DFT results

With r2SCAN meta-GGA, we obtain for Ti$_3$Au$_2$In in P4/mmm a size of the spin moment per titanium atom with spin-orbit interaction included of 0.84 μB.
Calculations on Zr$_2$TcPd in Fm$\bar{3}$m with r2SCAN meta-GGA yield a real relative permittivity (n² − k²) at 633 nm of -2.7 and an imaginary part of the dielectric constant at a wavelength of 633 nm of 23.
Calculations on MnScInS$_3$ in Pnma with r2SCAN meta-GGA yield a T$_N$ of 99 K, a mean-field transition temperature T$_{MF}$ of 290 K, a Weiss temperature of -361 K and a bandwidth of the spin-wave dispersion of 33 meV.
Calculations on electrons in Zn4B6O12S in I-43m with HSE06+SOC yield a max. power factor/τ (T = 300 K) of 2.9 ×10¹⁰ W/(m K² s), a max. power factor/τ (T = 600 K) of 8.0 ×10¹⁰ W/(m K² s) and a max. power factor/τ (T = 900 K) of 14 ×10¹⁰ W/(m K² s).
Calculations on Na$_2$Cr$_3$NbSe$_8$ in P2/m with r2SCAN meta-GGA yield an electron effective mass along [010] of 0.24 mₑ and an electron effective mass along the a axis of 8.3 mₑ.
Calculations on AtCl$_3$ in Cmc2$_1$ with HSE06 hybrid DFT yield a calculated minimum vertical gap between the valence and conduction bands of 2.32 eV, a calculated band gap including spin-orbit coupling of 2.43 eV and a calculated direct gap E$_g$,dir with spin-orbit coupling included of 2.50 eV.
Calculations on K$_3$Cu$_2$NiBr$_9$ in C2/m with r2SCAN+U+rVV10 yield an electron occupation of the 4p subshell per bromine atom of 5.6 and an occupied Br 4p band center relative to the valence band maximum of -1.85 eV.
Calculations on CdAl$_2$Te$_3$Se in P1 with r2SCAN+rVV10 yield an electron effective mass m* of 0.24 mₑ.
Calculations on holes in jadeite (NaAlSi2O6) in C2/c with r2SCAN+SOC (remark: The holes are so heavy that they may hop rather than move in bands, which the calculation assumes) yield a max. power factor/τ (T = 300 K) of 13 ×10¹⁰ W/(m K² s), a max. power factor/τ (T = 600 K) of 20 ×10¹⁰ W/(m K² s) and a max. power factor/τ (T = 900 K) of 21 ×10¹⁰ W/(m K² s).
With r2SCAN with HSE06 band edges, we obtain for a CoSi$_2$/Si(110) stack, with interfacial In (remark: this method failed its lab check) an E$_c$ − E$_F$ at the interface of 0.59 eV and an E$_F$ − E$_v$ at the interface of 0.53 eV.
With HSE06 hybrid DFT, we obtain for TaNbPt$_4$ in P$\bar{3}$m1 a density of states within about 0.4 eV of the Fermi energy of 0.829 states/eV per atom.
Calculations on La$_5$Te$_5$S in C2/m with r2SCAN+rVV10 yield a worst-axis resistivity scaling figure of merit ρ$_0$ × λ of 37.5 ×10⁻¹⁶ Ω m².